First-principles data

Al1 Cu6 Ti5 (Immm, #71), +1.6% biaxial strain in the (010) plane | GGA-PBEsol | total magnetic moment per atom 0.30 μB per atom
Bi12 Ca5 Gd1 K1 Sr5 Zn6 (Cm, #8) | r2SCAN+rVV10 (remark: the magnetic order is undecided) | total magnetic moment per atom 0.23 μB per atom
Ag2 Pu1 Te4 Tl2 (C2/m, #12) | r2SCAN+rVV10 | total magnetic moment per atom 0.00 μB per atom
C₁₀H₅F₄MnO₂ (P1̄, #2) | r2SCAN+rVV10 | total magnetic moment per atom 0.00 μB per atom
Mg2 Se5 Ti2 (I4/mmm, #139) | r2SCAN+rVV10 | total magnetic moment per atom 0.00 μB per atom
Fe3 Ir1 Sc2 (R3̄m, #166) | r²SCAN | total magnetic moment per atom 1.10 μB per atom
Cr1 F6 Sb1 (R3̄, #148) | r²SCAN | total magnetic moment per atom 0.38 μB per atom
C4 Cr1 Hf1 Nb2 (C2/m, #12), spins ferromagnetic | r²SCAN | total magnetic moment per atom 0.28 μB per atom
Rb2Sc2NpS6 (C2/m) | r2SCAN+rVV10 | total magnetic moment per atom 0.00 μB per atom
Ba2HfTiO6 (P4mm) | r²SCAN | total magnetic moment per atom 0.00 μB per atom
MnIn6Cl8 (R-3) | r2SCAN+U+rVV10 | total magnetic moment per atom 0.00 μB per atom
Fe2SnPb (Imm2) | AM05 | total magnetic moment per atom 1.09 μB per atom
Cu2 O6 W1 (P4₂/mnm, #136) | r2SCAN+U | total magnetic moment per atom 0.00 μB per atom
In1 Sc5 Si2 (I4/mcm, #140) | r²SCAN | total magnetic moment per atom 0.10 μB per atom
Li1 Mn1 Pa1 Se4 (Imma, #74) | r2SCAN+rVV10 | total magnetic moment per atom 0.00 μB per atom
Al3 Ca1 Fe2 (P4/mmm, #123) | HSE | total magnetic moment per atom 0.85 μB per atom
F6 Np1 Rb2 (P3̄1m, #162) | r²SCAN | total magnetic moment per atom 0.33 μB per atom
Mn1 O6 Pt1 Sb1 (Pc, #7) | r2SCAN+U | total magnetic moment per atom 0.44 μB per atom
Gd1 I3 O9 (P2₁/c, #14) | r²SCAN | total magnetic moment per atom 0.54 μB per atom
K16 O1 Te15 Zn8 (Pmn2₁, #31) | r2SCAN+rVV10 | total magnetic moment per atom 0.00 μB per atom
Ge2 Nb1 O6 (Cmcm, #63) | r²SCAN | total magnetic moment per atom 0.00 μB per atom
Cu1 Lu3 O6 (P1̄, #2) | r2SCAN+U+rVV10 | total magnetic moment per atom 0.00 μB per atom
Ag1 Co1 Zn6 (P4/mmm, #123) | r²SCAN | total magnetic moment per atom 0.17 μB per atom
Cs1 Cu1 La2 Se4 (Cmcm, #63) | r2SCAN+rVV10 | total magnetic moment per atom 0.00 μB per atom